triclinic Y4C4Te [#2], (012)-oriented surface
functional: r²SCAN+rVV10
γ_surf: 1.05 J/m2